With PET-MAD-S 1.6+D3(BJ) (machine-learned potential), we obtain for ordered MoS1.5Se0.5 (P3m1) a unit cell volume of 110.4 Å³, a number of atoms in the cell of 6 and a volume per atom of 18.41 Å³.
With DFT-r2SCAN, we obtain for RuGa2O5 (C2/c) a unit cell volume of 328.0 Å³, a number of formula units Z of 4 and a volume per atom of 10.25 Å³.
With DFT-r2SCAN, we obtain for Pd14FeMg (P4/mmm) a unit cell volume (16 atoms) of 237.4 Å³.
With DFT-PBEsol, we obtain for ZnLa3N (P4/mmm) a unit cell volume of 116.9 Å³ and a number of formula units Z of 1.
With DFT-PBEsol, we obtain for InAl2RhMg2 (C2/m) a unit cell volume of 215.4 Å³ and a number of atoms in the cell of 12.
Calculations on MnO (manganous oxide) (P42/mmc) with DFT-PBEsol (remark: not the ground state) yield a unit cell volume of 43.14 Å³ and a number of atoms in the cell of 4.
Calculations on zinc-blende ZnS (F-43m) with r2SCAN+rVV10 yield a unit cell volume (Z = 4) of 154.7 Å³ and a volume per atom of 19.34 Å³.
Calculations on TiNiAgO4 (Imma) with PBE+U yield a unit cell volume (28 atoms) of 333.5 Å³.